Simulation summary

When BaPd2As2 (space group P4/mmm) (element: Ba) is calculated with PBEsol, harmonic, the PBEsol first phonon gap edge ratio (upper/lower, 1 if gapless) is 1, the zero-point vibrational energy calculated with PBEsol is 22.4 meV/atom, the S$_{vib}$ (298 K, PBEsol) is 208.5 J/(mol K), the normalized first moment of the Ba partial phonon DOS (PBEsol) is 87 cm^-1, the mean force constant of Ba (PBEsol) is 66 N/m and the Ba RMS thermal displacement per Cartesian direction at 0 K from PBEsol is 0.0393 Å. When GaAl2BN4 (space group P21) is calculated with PET-MAD, harmonic, on a structure that the potential relaxed and DFT didn't, the ω$_{upper}$/ω$_{lower}$ of the lowest phonon gap (MLIP, 1 if none) is 1.03, the zero-point energy from a machine-learned potential is 106.9 meV/atom and the vibrational entropy at 298 K from a machine-learning potential is 84.8 J/(mol K).